- Sr₄Ir₂In₃ (space group C2/m): r2SCAN nearest neighbours (Ir–In) 2.76 Å, nearest neighbours (Sr–Ir) 3.02 Å
- CaCd₂F₆ (space group P4₂/mnm): r2SCAN nearest neighbours (Cd–F) 2.22 Å, nearest neighbours (Ca–F) 2.24 Å